When CaHfPd$_6$ (P4/mmm) is calculated with r2SCAN, the elastic constant (C11) is 192 GPa, the elastic constant (C12) is 119 GPa, the elastic constant (C13) is 109 GPa, the elastic constant (C33) is 185 GPa, the elastic constant (C44) is 71.0 GPa and the elastic constant (C66) is 80.7 GPa.